DFT results

At the hybrid DFT (HSE06) level, AgBiF4 (P4/mmm, no. 123) shows a computed band gap of 3.81 eV.

According to PET-OMAD-S (machine-learned potential), HfPdSi (P-62m, no. 189) has an enthalpy of formation of -0.98 eV atom⁻¹.

At the r2SCAN+U+rVV10 level, CeCl8Fe2 (C2/m, no. 12) shows an enthalpy of formation of -1.55 eV atom⁻¹.

At the r2SCAN+rVV10 level, O4Pd3Sr (Pm-3n, no. 223) (elements: metals) shows a minimum anti-site pair energy of 4.66 eV.

According to DFT (r2SCAN), Pd15P2 (R-3) has an ε_2 at 3 eV excluding the intraband (Drude) term of 11 and an ε_2 at 5 eV excluding the intraband (Drude) term of 5.2.

According to hybrid DFT (HSE06), the (100) surface plane of Mn2O5Sr2 (Pbam, no. 55) (outermost layer O (out of SrO), subsurface Mn, Sr (out of SrO) and O, from the bulk band edges) has a surface electron affinity (EA) of 1.69 eV.

According to r2SCAN+rVV10, Cl6PdS2 (P-1, no. 2) has an energy separation between the two highest valence bands of 0.35 eV.

According to DFT (r2SCAN), Li4S8UY3 (R-3m, no. 166) has a magnetization of 0.11 T and an electron spin polarisation at ε_F of 96 %.